Simulation summary

Formula & Space group & Case & Theory & Remark & Result \\
\hline
C14H12ClCoN11 & P2_1 & - & r²SCAN+rVV10 & - & avg. Bader charge (Co) 1.39 e; avg. Bader charge (C) 0.80 e; avg. Bader charge (N) -1.34 e; avg. Bader charge (H) 0.25 e; avg. Bader charge (Cl) -0.77 e \\
Y2Al(001) surface & Pnma & 18.7 Å slab & mBEEF & - & work function Φ 3.45 eV \\
In4AlPAs4 & R3m & -3% uniaxial strain along [11-20] & PET-OMat-S (machine-learned potential) & - & cell volume per atom 27.3 Å³/atom \\
K3Ag3As2 & R-3m & S(As), 1/8 substitution & GGA-PBEsol & - & calculated largest energy gap near the Fermi level 1.068 eV; calculated HOMO-LUMO energy gap ΔEHL 0.000 eV \\
monoclinic ZrO2 & - & migration of the Cl(O)–V(O) pair, q=+3 & HSE & this method missed its lab check & barrier height for (1 0 0) in-plane migration 1.96 eV \\
beta-LiFePO4 & - & - & r²SCAN+U & - & principal EFG component Vzz at the P site 0.72 ×10²¹ V/m²; ηQ(P) 0.76 \\
Cu2GaF6 & Pnnm & - & r²SCAN & - & dE_g/dP -7.9 meV/GPa; calculated dE_g/d ln V 0.31 eV; calculated rate of change of the minimum vertical gap with the natural logarithm of volume 0.49 eV; logarithmic volume derivative of the magnetic moment 0.05; inverse volume compressibility 39.7 GPa \\
FeV(BO3)2 & R32 & - & r²SCAN+U & - & compression modulus 200 GPa \\
Co2Cu4AgPt & Pmm2 & - & GGA-PBEsol & - & mass density 11.33 g/cm3; mean nearest-neighbour (NN) spacing 2.515 angstrom; length of lattice vector a 2.630 angstrom; cell length b 3.592 angstrom; unit-cell edge length c 10.47 angstrom; mean distance between the platinum site and the 12 closest atoms 2.593 angstrom \\
ScGe(101) surface & I4_1/amd & 7.6 Å slab & r²SCAN & - & mean nearest-neighbour (NN) spacing 2.663 angstrom; distance between the top and bottom atomic planes of the slab 6.427 angstrom; shortest interatomic distance 2.534 angstrom \\
ordered Ba0.2Sr0.8Te & I4/mmm & positive charge carriers (holes) & r²SCAN + SOC & - & Seebeck coefficient S at T = 900 K and doping concentration 1e+18 cm⁻³ 619 uV/K; Seebeck coefficient S at T = 900 K and doping concentration 1e+19 cm⁻³ 422 uV/K; Seebeck coefficient S at T = 900 K and doping concentration 1e+20 cm⁻³ 231 uV/K; Seebeck coefficient S at T = 900 K and doping concentration 1e+21 cm⁻³ 86 uV/K \\
ordered MnAs0.75P0.25 & Pmm2 & - & r²SCAN & - & heat of formation -0.46 eV/atom \\